{"formula": "thallium mercury bromide (TlHg₂Br₅)", "sg": "P2₁/m", "xc": "r²SCAN+rVV10", "modulus of rigidity [GPa]": 4, "elastic modulus (E) [GPa]": 11}
{"formula": "intermetallic CoAu₂Ga₆", "sg": "Immm", "xc": "DFT (r2SCAN)", "modulus of rigidity [GPa]": 23, "elastic modulus (E) [GPa]": 64}
{"formula": "Co₂O(PO₄)", "sg": "C2/c", "xc": "r²SCAN+U", "modulus of rigidity [GPa]": 79, "elastic modulus (E) [GPa]": 202}
{"formula": "SnCl₂F₂", "sg": "Cmce", "xc": "r²SCAN+rVV10", "modulus of rigidity [GPa]": 13, "elastic modulus (E) [GPa]": 31}
{"formula": "beta-TlB₃O₅", "xc": "r²SCAN+rVV10", "modulus of rigidity [GPa]": 18, "elastic modulus (E) [GPa]": 47}
{"formula": "Lu₃Ru₉Ge₂B₄", "sg": "P6/mmm", "xc": "DFT (r2SCAN)", "modulus of rigidity [GPa]": 73.6, "elastic modulus (E) [GPa]": 198}
{"formula": "intermetallic BaZnTl", "sg": "P6₃/mmc", "xc": "DFT (r2SCAN)", "modulus of rigidity [GPa]": 18, "elastic modulus (E) [GPa]": 46}
{"formula": "Rb2SrMgBi2", "sg": "Pmc21", "xc": "r²SCAN+rVV10", "modulus of rigidity [GPa]": 14, "elastic modulus (E) [GPa]": 34}